| formula | space group | theory | valence band effective density of states Nv at 300 K [cm^-3] | separation of the two highest valence bands in the VBM spin channel [eV] | energy separation between the spin-up and spin-down valence-band maxima [eV] |
|---|---|---|---|---|---|
| Cl6 Cs1 Mn1 Ru1 | P312 | r2SCAN+U+rVV10 | 6.1e+20 | 0.03 | 0.39 |
| weberite manganese pyroantimonate | - | r2SCAN+U | 2.4e+20 | 0.00 | 0.59 |